PbEu₂I₆ in R3̄m
functional: r2SCAN+rVV10
in-plane electron effective mass m*ab: 0.30 m_e

Ca₂MnAs₂ in Cmc2₁
functional: r²SCAN
electron effective mass along the a axis: 0.29 m_e
b-axis electron effective mass: 1.1 m_e
electron effective mass along c: 1.1 m_e